Simulation summary

## Mg2MnI6 [P-31m]
DD-RSH-CAM results
largest spin moment on one atom: 4.792 μB

## β-(Al0.375Ga0.625)2O3/β-(Al0.75In0.25)2O3 heterojunction, strained to β-Ga2O3 (010)
a dielectric-dependent hybrid with spin–orbit coupling results
electron barrier from the first layer into the second: 0.042 eV
calculated first layer's gap: 5.781 eV
calculated second layer's gap: 6.079 eV

## Cr1 Ta2 [I4/mmm, No. 139]
DFT (PBEsol) results
volume: 15.5 Å³ per atom

## As2 Ba1 Ca1 [P-62m, No. 189]
r2SCAN with spin–orbit coupling results
remark: The undoped crystal's own electrons and holes change the coefficient by 10 μV/K or more up to 10¹⁹ per cm³ at 300 K, up to 10²⁰ at 600 K and up to 10²⁰ at 900 K, and the second set's often at heavier doping and lower temperature too. Those values, of which some even have their sign reversed, hang on the gap, and on giving electrons and holes the same relaxation time. r2SCAN usually makes a gap too narrow. HSE06 gives these bands a gap of 0.46 eV
undoped conductivity over relaxation time (a, 300 K): 0.032 ×10¹⁸ per Ω m s
undoped conductivity over relaxation time (a, 600 K): 0.39 ×10¹⁸ per Ω m s
undoped conductivity over relaxation time (a, 900 K): 0.99 ×10¹⁸ per Ω m s
undoped conductivity over relaxation time (c, 300 K): 0.27 ×10¹⁸ per Ω m s
undoped conductivity over relaxation time (c, 600 K): 4.0 ×10¹⁸ per Ω m s
undoped conductivity over relaxation time (c, 900 K): 13 ×10¹⁸ per Ω m s

## Ba4 F1 O3 [Pm-3m, No. 221]
r2SCAN meta-GGA results
reflectance (450 nm): 4 %
reflectance (550 nm): 0.0 %
reflectance (633 nm): 20 %
reflectance (650 nm): 28 %

## La2Ni3RhSn4 [P-4m2]
r2SCAN meta-GGA results
magnetisation: 0.046 T
spin polarisation at Fermi level: 1 %

## Rh3 Si1 Y4 [Pmm2, No. 25]
r2SCAN meta-GGA results
elastic constant (C44): 46.6 GPa
elastic constant (C55): 34.7 GPa
elastic constant (C66): 44.1 GPa

## Hf1 Se6 Sn1 Zr1 [P312, No. 149], -0.5% biaxial strain in the (0001) plane
B1WC results
calculated band gap: 0.69 eV

## B4 Fe2 Mo1 [Immm, No. 71], (0 1 1) surface, terminated by a half layer of Mo, with Fe beneath
r2SCAN meta-GGA results
outer atoms move out from slab middle (Mo): -0.25 Å

## Ce1 P6 Sr3 Th2 [C2/m, No. 12]
r2SCAN+rVV10 results
energy above hull: 1 meV/atom
cohesive energy: 5.26 eV/atom
density: 5.37 g/cm³
formation energy with spin-orbit coupling: -1.587 eV/atom

## Ag1 Cr1 F7 [Pnma, No. 62], V_F⁰, site 4c at 0.11 0.25 0.64, F-rich
r2SCAN meta-GGA results
unrelaxed formation energy: 2.13 eV
change of net moment: 1 μB

## Au1 Cu3 [P6_3/mmc, No. 194]
r2SCAN meta-GGA results
interband ε2 (3 eV): 7.7
interband ε2 (5 eV): 4.7

## Ag1 Nb1 Pd14 [P4/mmm, No. 123]
r2SCAN meta-GGA results
mean Bader basin volume (Nb): 12.4 Å³
mean Bader basin volume (Pd): 15.4 Å³
mean Bader basin volume (Ag): 14.6 Å³

## GdOsB2 [Pnma]
r2SCAN meta-GGA results
remark: metallic, and in good metals electrons carry most of the heat
bulk over shear modulus: 1.61
longitudinal sound speed: 5.62 km/s
transverse sound speed: 3.28 km/s
mean sound speed: 3.64 km/s
Debye temperature: 465 K
minimum lattice thermal conductivity: 1.3 W/(m K)

## scheelite-type YVO4 [I4_1/a, No. 88], v_V
r2SCAN with HSE06 band edges results
transition level above valence band (0/-1): 2.48 eV
transition level below conduction band (0/-1): 1.92 eV
transition level above valence band (-1/-2): 2.49 eV
transition level below conduction band (-1/-2): 1.91 eV
transition level above valence band (-2/-5): 3.16 eV
transition level below conduction band (-2/-5): 1.24 eV

## BaSr [P-3m1], (10-10) surface, 7.4 Å film
WC results
remark: doubtful
density of states within about 0.2 eV of the Fermi level: 2.138 states/eV per atom

## F1 O4 P1 Zr1 [C2/c, No. 15], Al_Zr
HSE06 hybrid DFT results
remark: further charges may be stable
transition level above valence band (0/-1): 0.99 eV
transition level below conduction band (0/-1): 5.14 eV

## Hf5RuRh4 [P4/mmm]
DFT (PBEsol) results
remark: without LO-TO splitting
highest zone-center phonon: 185 cm⁻¹

## Al3 Si3 Ta4 [P2/m, No. 10], 1 + 1 superlattice
mTASK results
density of states within about 0.4 eV of the Fermi level: 0.394 states/eV per atom

## Zr2TiPt4Sb4 [I-42m]
r2SCAN meta-GGA results
remark: signs depend on the cell's orientation
ions' part of the Pockels coefficient (r41): -0.50 pm/V
ions' part of the Pockels coefficient (r63): -0.57 pm/V

## Ni3 Sc1 Si2 [P6/mmm, No. 191]
r2SCAN meta-GGA results
site moments (Sc): 0.06 μB
site moments (Ni): 0.23 μB

## InTe(100)/Ca4Sb2O(001) Schottky contact
r2SCAN+rVV10 with HSE06 band edges results
remark: this method failed a lab check: a barrier's change between two metals on one substrate
electron barrier: 0.78 eV
hole barrier: 0.58 eV

## Mg2 N1 Sb1 [R-3m, No. 166]
PET-OMat-S (machine-learned potential) results
volume: 17.1 Å³ per atom

## Bi4 Br9 Ca12 Na3 Se3 [Pm-3n, No. 223], Li_Ca
the study of a defect (r2SCAN, against HSE06's band edges, with one trapped carrier's self-interaction removed) results
defect's formation energy in mid-gap, under the growth that favours it: 0.42 eV

## Bi1 Dy2 K3 Te6 [C2/m, No. 12]
r2SCAN+rVV10 shifted to the HSE06 gap results
refractive index at long wavelengths: 2.70
electronic permittivity: 7.28
refractive index at 589 nm: 3.06
birefringence at long wavelengths: 0.226
birefringence at 589 nm: 0.384
Abbe number: 5.1

## fluorite CaF2
r2SCAN+rVV10 results
longitudinal speed of sound: 6.86 km/s
transverse speed of sound: 3.73 km/s
Debye temperature: 520 K
observed: longitudinal speed of sound = 6.66 km/s (fluorite, polycrystal), transverse speed of sound = 3.64 km/s (isotropic average), Debye temperature = 475 K (calorimetric)

## Ba2CaCuGa2F14 [C2/c]
r2SCAN meta-GGA results
energy above hull: 0.0 meV/atom
cohesive energy: 4.80 eV/atom
density: 4.84 g/cm³

## B1 Co1 Fe1 [Pnma, No. 62]
r2SCAN meta-GGA results
resistivity times mean free path along worst axis: 15.5 ×10⁻¹⁶ Ω m²
spin polarisation of current: 48 %

## Ca4 N4 Ti1 [P-1, No. 2], H_i, in the growth that favours it most
r2SCAN with HSE06 band edges results
remark: further charges may be stable
formation energy with Fermi level at valence band top (charge +1): -0.82 eV
formation energy with Fermi level at valence band top (charge -1): 1.99 eV

## Al1 Ge1 Te1 [R-3m, No. 166]
r2SCAN with spin–orbit coupling results
valence spin splitting: 0.00 meV
valence spin splitting coefficient α: 0.00 eV Å
conduction spin splitting: 0.00 meV
conduction spin splitting coefficient α: 0.00 eV Å

## AlN(10-10)/Ag2O(100)
r2SCAN+rVV10 with HSE06 band edges results
valence offset (film less substrate): -0.39 eV
conduction offset (film less substrate): 4.23 eV

## Bi1 Ca1 Fe1 O4 [Pc, No. 7]
r2SCAN+U results
volume: 14.3 Å³ per atom